Computed values

According to r2SCAN+rVV10, C10H10AuCl5N2 (Ibam, No. 72) has an E_f of -0.2 eV atom⁻¹.

At the DFT (PBEsol) level, MoPtGe (molybdenum platinum germanide) (Pnma, No. 62) shows an E_f of -0.2 eV atom⁻¹.

At the r2SCAN+rVV10 level, ZnAu2(CN)8·8H2O (P-1, No. 2) shows an E_f of -0.4 eV atom⁻¹.

According to vdW-DF3-opt1, Pb4Ge3Sn (R3m) has an E_f of 0.2 eV atom⁻¹.